BaPuCl5 in #15 was studied in r2SCAN+U, where its spin splitting between the valence band edges equals 1.59 eV and its E_CBM(opposite spin) − E_CBM equals 1.65 eV. C5H9Cl5MoNO2 in #4 was studied in r2SCAN+rVV10, where its spin splitting between the valence band edges equals 1.33 eV and its E_CBM(opposite spin) − E_CBM equals 0.29 eV. Within r2SCAN+U, Sm2Co(SO4)2(TeO3)2 in #2 is found to have a spin splitting between the valence band edges of 0.07 eV and an E_CBM(opposite spin) − E_CBM of 0.38 eV. Within r2SCAN, CuV2O6 in #2 is found to have a spin splitting between the valence band edges of 0.28 eV and an E_CBM(opposite spin) − E_CBM of 0.93 eV.